{"formula": "β-AgGaO2", "case": "(100) surface, O termination above Ga, AgO and AgGaO", "xc": "r2SCAN meta-GGA", "energy of occupied surface states above the valence band maximum [eV]": 0.66, "mean of the two principal surface stresses (tension positive) [N/m]": 0.3}
{"formula": "Fe2O(SO4)2", "sg": "C2/m", "case": "(11-1) surface, O (out of OS) termination above O, S (out of OS) and O", "xc": "r2SCAN+U", "energy of occupied surface states above the valence band maximum [eV]": 0.41, "lowest empty surface level below the bottom of the conduction band [eV]": 0.12, "mean of the two principal surface stresses (tension positive) [N/m]": 0.7}